DFT results

Calculations on Ni$_{2}$HfSi$_{2}$ (103) (I4/mmm) (top layer Ni, then Si) with DFT (r2SCAN) yield a tensile surface stress τ averaged over in-plane directions of 1.8 N/m.
With DFT (r2SCAN), we obtain for the (001) surface of Cu2GaAlSe4 (I-42m) (ending in half a plane of Cu over 2 Se) a tensile surface stress τ averaged over in-plane directions of 0.0 N/m.
With DFT (r2SCAN), we obtain for the (100) surface of Ba2Pd2Ga3 (C2/m) (ending in half a plane of Ga over Pd) a tensile surface stress τ averaged over in-plane directions of 0.3 N/m.
With DFT (r2SCAN), we obtain for the (011) surface of Sr3Al2Ge2 (Immm) (ending in half a plane of Sr over Sr and Ge) a tensile surface stress τ averaged over in-plane directions of 0.4 N/m.
With DFT (r2SCAN), we obtain for Pt$_{5}$Ni (103) (P4/mmm) (top layer Pt5Ni, then Pt5Ni) a tensile surface stress τ averaged over in-plane directions of 4.2 N/m.
With DFT (r2SCAN), we obtain for Sn$_{2}$AgYS$_{4}$ (10$\bar{1}$) (P2/m) (top layer half a plane of AgSn, then S) a tensile surface stress τ averaged over in-plane directions of -0.4 N/m.
With r2SCAN+rVV10, we obtain for the (10-1) surface of Ba4Si3Br2 (P21/c) (ending in Ba over Ba and Br) a tensile surface stress τ averaged over in-plane directions of 0.3 N/m.